Simulation summary

crystal & symmetry & method & result \\
\hline
monoclinic Pb₃(SeO₃)₂Cl₂ & C2/c & r²SCAN & ΔE_hull 0.0 meV per atom; atomisation energy per atom 3.75 eV/atom; D_calc 6.35 g/cc; formation energy per atom including spin-orbit coupling -1.123 eV/atom \\
tetragonal Cs₃Mn₂Br₂Cl₅ & I4/mmm & r2SCAN+U+rVV10 & ΔE_hull 0.0 meV per atom; D_calc 3.86 g/cc \\